crystal  symmetry  case  method  remark  result
Na2ZnTiO4  I-4  -  r²SCAN  -  energy above the convex hull 30 meV per atom; atomisation energy per atom 4.83 eV atom⁻¹; mass density 3.41 g/cm³
interfacial Al_Si in the C49-TiSi2(131)/Si(111) contact  -  2D concentration of 1.3×10¹⁴ atoms per cm²  HSE  an idealized interface; the same calculation in r2SCAN failed its lab check  substitutional impurity energy in the bulk of the silicon, referenced to the principal interfacial site 1.45 eV; ΔE (substituting for Si in Si atomic layer 3, relative to the main interface site) 0.98 eV; energy difference between the substitutional Si site in the first atomic layer of C49-TiSi2 and the main interface site (former minus latter) 0.00 eV; substitutional impurity energy on the Si site in bulk C49-TiSi2, relative to the main interface site 0.18 eV
Nb5Ga3  I4/mcm  neutral V_Nb center, 4b position, fractional coordinates (0, 0.5, 0.25), niobium-rich conditions  r²SCAN  -  formation energy without structural relaxation 2.80 eV; change in net magnetic moment 0.0 μB
MgTiI4  P2/m  -  r2SCAN+U+rVV10  -  ΔE_f -1.1 eV atom⁻¹